Simulation summary

Na2Pt in Fm-3m, no. 225 by HSE => unit cell volume (12 atoms) 314.5 Å³, volume per atom 26.20 Å³
Na2AcTcN4 in Pmn21 by r²SCAN => conventional cell volume (Z = 2) 278.2 Å³
Dy2AuAl6Si4 in R-3m, no. 166 by r²SCAN => volume of the conventional unit cell (hexagonal axes) 759.3 Å³, number of atoms in the cell 39
WRuO4 in P-42_1m, no. 113 by GGA-PBE => volume of the conventional unit cell 132.8 Å³, number of formula units Z 2
KTaO3 in Pm-3m by AM05 => volume of the conventional unit cell (Z = 1) 63.55 Å³, volume per atom 12.71 Å³
ordered In0.75Ga0.25P in I422, no. 97 by GGA-PBEsol => unit-cell volume 309.6 Å³, number of atoms in the cell 16
LiTaS3 in Amm2, no. 38 by LDA => cell volume 216.0 Å³, number of formula units Z 2, volume per atom 21.60 Å³
SnGeSeTe in R3m by rev-vdW-DF2 => unit cell volume (hexagonal axes) 331.8 Å³, number of formula units Z 3